DFT results

With a learned potential, on a structure that the potential relaxed and DFT didn't, we obtain for La2O2Te5 (Cmcm) a mean atomic volume of the structure optimised with a machine-learned potential and not with DFT of 26.92 A^3/atom, a ΔE_f with both energy and relaxation from an ML potential instead of DFT of -1.752 eV/atom and a MLIP energy above competing phases (MLIP-relaxed structure, no DFT relaxation) of 98 meV atom⁻¹.
Calculations on LuZn2 (P63/mmc) with a learned potential, on a structure that the potential relaxed and DFT didn't yield a mean atomic volume of the structure optimised with a machine-learned potential and not with DFT of 18.20 A^3/atom, a ΔE_f with both energy and relaxation from an ML potential instead of DFT of -0.333 eV/atom and a MLIP energy above competing phases (MLIP-relaxed structure, no DFT relaxation) of 40 meV atom⁻¹.